DFT results

1. barium carbide (BaC2) in C2/m: rMS-RPBEl volume of the conventional unit cell 290.8 Å³, number of formula units Z 4
2. VAsF in Cmmm: GGA-PBEsol (remark: not the ground state) unit cell volume (12 atoms) 180.5 Å³
3. K1 Sb5 Ti3 in P6/mmm: r2SCAN+rVV10 volume of the unit cell 246.3 Å³, number of formula units Z 1
4. As1 Cu1 Pd1 in F-43m: PET-OMat-S (machine-learned potential) unit cell volume 198.7 Å³, number of formula units Z 4, volume per atom 16.56 Å³
5. Cu3 In2 Sb1 in Amm2: GGA-PBEsol volume of the conventional unit cell (12 atoms) 216.1 Å³
6. Bi1 Cs2 I6 Na1 in I4/mmm: PBE+D3 unit cell volume (20 atoms) 950.7 Å³
7. silicon carbide (SiC) in R-3m: DFT-LDA volume of the unit cell (hexagonal axes, Z = 6) 129.1 Å³
8. AuAgIn in F-43m: PET-OMat-S (machine-learned potential) unit cell volume 277.2 Å³, number of atoms in the cell 12
9. Ga1 Ti2 in P63/mmc: r2SCAN+rVV10 conventional cell volume 95.76 Å³, number of formula units Z 2, volume per atom 15.96 Å³
10. Al2 Cu3 Pt3 in R-3m: EAM (force field) cell volume V (hexagonal axes) 315.1 Å³, number of atoms in the cell 24
11. MgIn2SnAs4 in I-42m: DFT-LDA cell volume 440.6 Å³, number of atoms in the cell 16, volume per atom 27.54 Å³
12. B1 Cu1 O2 in I-42d: HSE unit cell volume 128.5 Å³, number of atoms in the cell 16
13. LiMnAs in P4/nmm: GGA-PBE unit-cell volume (Z = 2) 105.1 Å³, volume per atom 17.51 Å³
14. Mg1 O4 Zn3 in Cm: r²SCAN unit cell volume 189.0 Å³, number of formula units Z 2
15. NbWCr2 in Fm-3m: revTPSS volume of the unit cell (16 atoms) 222.8 Å³
16. Ti4MoIr3 in I4/mmm: GGA-PBEsol conventional cell volume (Z = 2) 234.3 Å³, volume per atom 14.64 Å³
17. PdNi2Ga in P4/mmm: MACE-MPA-0 (machine-learned potential) unit-cell volume (4 atoms) 50.97 Å³
18. Al2 In1 P1 Sb2 in P3m1: PET-MAD-S 1.6 (machine-learned potential) volume of the unit cell 168.1 Å³, number of formula units Z 1
19. As1 Cs4 P2 Sb3 in Cm: PET-OMat-S (machine-learned potential) cell volume V 916.9 Å³, number of formula units Z 2
20. C2 Ge1 Si3 in P3m1: GGA-PBE unit cell volume 79.00 Å³, number of formula units Z 1
21. NiCd3 in P42/mnm: r²SCAN cell volume V 314.7 Å³, number of formula units Z 4, volume per atom 19.67 Å³
22. B2 Ba2 Ca1 Se4 Te2 in P-1: GGA-PBEsol conventional cell volume (Z = 1) 314.9 Å³
23. Ge1 Rh2 in I4/mmm: r²SCAN cell volume V 83.28 Å³, number of atoms in the cell 6
24. Rb8Cu3Pd9S16 in P2/m: r2SCAN+rVV10 unit cell volume 857.5 Å³, number of atoms in the cell 36